First-principles data

Crystal	Symmetry	Method	Result
Li3Y3HfSe8	R-3m	HSE06	theoretical minimum direct band gap 2.12 eV; theoretical electronic band gap E_g with SOC included 1.97 eV; theoretical minimum direct band gap with spin-orbit coupling 1.97 eV
CsTlCo2Cl8	P-1	HSE06	theoretical minimum direct band gap 2.03 eV; theoretical electronic band gap E_g with SOC included 2.01 eV
YOS	Cmce	HSE06	theoretical minimum direct band gap 3.08 eV; theoretical electronic band gap E_g with SOC included 2.17 eV
C9H11IO3	P-1	HSE06	theoretical minimum direct band gap 5.17 eV; theoretical electronic band gap E_g with SOC included 4.94 eV; theoretical minimum direct band gap with spin-orbit coupling 5.04 eV